Simulation summary

- Ti2RhCu3 in Fddd: DFT-r2SCAN electronic density of states at the Fermi level N(E<sub>F</sub>) 0.69 per eV per atom
- ErNiAl in P-62m: DFT-r2SCAN electronic density of states at the Fermi level N(E<sub>F</sub>) 0.73 per eV per atom
- YPd<sub>5</sub>Sn<sub>2</sub> in Immm: DFT-r2SCAN electronic density of states at the Fermi level N(E<sub>F</sub>) 0.40 per eV per atom
- C14 PuOs<sub>2</sub>: DFT-r2SCAN electronic density of states at the Fermi level N(E<sub>F</sub>) 1.23 per eV per atom
- SrIn12Bi6 in R-3: r2SCAN+rVV10 electronic density of states at the Fermi level N(E<sub>F</sub>) 0.47 per eV per atom
- PdSn<sub>4</sub> in P4/nbm: DFT-r2SCAN electronic density of states at the Fermi level N(E<sub>F</sub>) 0.43 per eV per atom
- Dy-Au-Al compound DyAu2Al2 in No. 129: DFT-r2SCAN electronic density of states at the Fermi level N(E<sub>F</sub>) 0.40 per eV per atom
- LaNiPtGa<sub>2</sub> in P4/nmm: DFT-r2SCAN electronic density of states at the Fermi level N(E<sub>F</sub>) 0.59 per eV per atom
- Sc<sub>4</sub>Ta<sub>2</sub>Ge<sub>3</sub>C<sub>3</sub> in C2/c: DFT-r2SCAN electronic density of states at the Fermi level N(E<sub>F</sub>) 0.32 per eV per atom
- CaPd2Ga2 in P4/nmm: DFT-r2SCAN electronic density of states at the Fermi level N(E<sub>F</sub>) 0.52 per eV per atom
- AgCu2TiS4 in I-42m: DFT-r2SCAN electronic density of states at the Fermi level N(E<sub>F</sub>) 0.74 per eV per atom
- La2Ni4AgSi3 in P-4m2: DFT-r2SCAN electronic density of states at the Fermi level N(E<sub>F</sub>) 0.67 per eV per atom
- SrCoIrO<sub>6</sub> in P312: r2SCAN+U electronic density of states at the Fermi level N(E<sub>F</sub>) 0.25 per eV per atom
- ZrMn<sub>4</sub>Ge<sub>6</sub> in Fmm2: DFT-r2SCAN electronic density of states at the Fermi level N(E<sub>F</sub>) 0.56 per eV per atom
- Zr<sub>6</sub>Ir<sub>7</sub>Al<sub>16</sub> in Fm-3m: DFT-r2SCAN electronic density of states at the Fermi level N(E<sub>F</sub>) 0.32 per eV per atom
- Sr<sub>5</sub>Mg<sub>4</sub>Ga in P4/mmm: DFT-r2SCAN electronic density of states at the Fermi level N(E<sub>F</sub>) 0.80 per eV per atom
- LaRhIn<sub>2</sub> in Cmcm: DFT-r2SCAN electronic density of states at the Fermi level N(E<sub>F</sub>) 0.40 per eV per atom
- HfZrTiNi2Pd2As4 in Pm: DFT-r2SCAN electronic density of states at the Fermi level N(E<sub>F</sub>) 0.18 per eV per atom
- CaIrZn<sub>4</sub> in Pmma: DFT-r2SCAN electronic density of states at the Fermi level N(E<sub>F</sub>) 0.36 per eV per atom
- Ca2YSe3 in Immm: r2SCAN+rVV10 electronic density of states at the Fermi level N(E<sub>F</sub>) 0.30 per eV per atom
- Ti<sub>6</sub>Rh<sub>5</sub>Cu in Immm: DFT-r2SCAN electronic density of states at the Fermi level N(E<sub>F</sub>) 0.96 per eV per atom
- Zr<sub>6</sub>NiAs<sub>2</sub> in P-62m: DFT-r2SCAN electronic density of states at the Fermi level N(E<sub>F</sub>) 0.73 per eV per atom
- NbNi<sub>4</sub>Zn<sub>3</sub> in R-3m: DFT-r2SCAN electronic density of states at the Fermi level N(E<sub>F</sub>) 0.61 per eV per atom
- Mg<sub>2</sub>Au<sub>3</sub>Zn<sub>4</sub> in C2/m: DFT-r2SCAN electronic density of states at the Fermi level N(E<sub>F</sub>) 0.20 per eV per atom
- Ba<sub>6</sub>Te<sub>3</sub>SeI<sub>2</sub> in C2/m: r2SCAN+rVV10 electronic density of states at the Fermi level N(E<sub>F</sub>) 0.35 per eV per atom
- VRuRh in P3m1: DFT-r2SCAN electronic density of states at the Fermi level N(E<sub>F</sub>) 0.58 per eV per atom
- SrCoRhP<sub>2</sub> in I-4m2: DFT-r2SCAN electronic density of states at the Fermi level N(E<sub>F</sub>) 0.41 per eV per atom
- Nb<sub>3</sub>NiC in Cmcm: DFT-r2SCAN electronic density of states at the Fermi level N(E<sub>F</sub>) 0.71 per eV per atom
- RbAu<sub>5</sub> in P6/mmm: DFT-r2SCAN electronic density of states at the Fermi level N(E<sub>F</sub>) 0.22 per eV per atom
- Ba<sub>2</sub>GaSb<sub>2</sub> in C2/m: r2SCAN+rVV10 electronic density of states at the Fermi level N(E<sub>F</sub>) 0.62 per eV per atom
- Ba<sub>5</sub>YTe<sub>6</sub> in C2/m: r2SCAN+rVV10 electronic density of states at the Fermi level N(E<sub>F</sub>) 0.26 per eV per atom
- LiV2O4 in R-3m: r2SCAN+U electronic density of states at the Fermi level N(E<sub>F</sub>) 0.071 per eV per atom